{"compound": "CaFeC", "system": "(100)-oriented film, approximately 12 Å thick, indexed in the unit cell of the ordered structure", "method": "PBEsol+DMFT", "electronic heat capacity coefficient γ [mJ/(mol K²)]": 3.828}
{"compound": "CsTi5Se8", "space_group": "C2/m", "method": "r2SCAN", "energy above hull [meV/atom]": 0.0, "cohesive energy [eV/atom]": 4.59, "states at Fermi level [per eV per atom]": 0.40, "unenhanced Sommerfeld coefficient [mJ/(mol K²)]": 13.0, "density [g/cm³]": 5.26}
{"compound": "NiSn₂F₆", "space_group": "P-3, #147", "method": "r2SCAN+U+rVV10", "isochoric heat capacity (50 K) [J/(mol K)]": 54.9, "isochoric heat capacity (100 K) [J/(mol K)]": 115.2, "isochoric heat capacity (200 K) [J/(mol K)]": 179.1, "isochoric heat capacity (298 K) [J/(mol K)]": 201.6, "isochoric heat capacity (600 K) [J/(mol K)]": 218.7, "isochoric heat capacity (1000 K) [J/(mol K)]": 222.3}
{"compound": "SrIn2Sn2", "space_group": "P-3m1", "method": "r2SCAN", "energy above hull [meV/atom]": 8, "cohesive energy [eV/atom]": 3.00, "states at Fermi level [per eV per atom]": 0.19, "unenhanced Sommerfeld coefficient [mJ/(mol K²)]": 2.20, "density [g/cm³]": 5.82, "formation energy with spin-orbit coupling [eV/atom]": -0.384}